With r²SCAN+U, we obtain for Li₄CoPoO₆ (space group C2, no. 5) a formation enthalpy of -1.68 eV per atom. Calculations on Be2CuInTe4 (space group I-42m) with SevenNet-l3i5 (machine-learned potential) yield a formation enthalpy of -0.29 eV per atom. With HSE06, we obtain for MoFeCoPb intermetallic (space group F4̄3m, no. 216) (remark: doubtful) a formation enthalpy of 0.60 eV per atom. Calculations on SrLu2O4 (space group Cmcm) with PBEsol yield a formation enthalpy of -3.38 eV per atom. With r²SCAN, we obtain for V3Rh (space group Cmcm) a formation enthalpy of -0.30 eV per atom. With r²SCAN+rVV10, we obtain for the lanthanum yttrium scandium antimonide LaY₂ScSb₄ (space group P2/m, no. 10) a formation enthalpy of -1.32 eV per atom. With r²SCAN+rVV10, we obtain for SO₂ (sulfur dioxide) (space group Aea2, no. 41) a formation enthalpy of -1.07 eV per atom. Calculations on Ca₂Fe₂Ge₂N (space group C2/m, no. 12) with MACE-MPA-0 (machine-learned potential) yield a formation enthalpy of -0.57 eV per atom.